Computed values

Crystal & Space group & Theory & Result \\
\hline
Ba2Si5N8 & Pmn21 & r2SCAN meta-GGA & bulk over shear modulus 1.60; longitudinal sound speed 8.30 km/s; transverse sound speed 4.85 km/s; mean sound speed 5.38 km/s; Debye temperature 688 K; minimum lattice thermal conductivity 1.8 W/(m K) \\
ZrNBr/MoSe₂ vdW heterojunction & - & r2SCAN+rVV10 with HSE06 band edges & electron barrier from the lower sheet into the upper -0.611 eV \\